- nickel oxide (NiO) (space group #166), -3% uniaxial strain along [1-100]: DFT (PBEsol) mean strain normal to the load axis 1.147 %
- In$_{3}$GaN$_{3}$Sb (space group #156), +1.5% uniaxial strain along [0001]: r2SCAN+rVV10 mean strain normal to the load axis -0.090 %
- MgZr2Rh (space group P4mm), +0.5% uniaxial strain along [110]: DFT (r2SCAN) mean strain normal to the load axis -0.168 %
- ordered SrPt$_{2}$Ga$_{1.5}$Al$_{0.5}$ (space group #115), +1% uniaxial strain along [001]: DFT (r2SCAN) mean strain normal to the load axis -0.415 %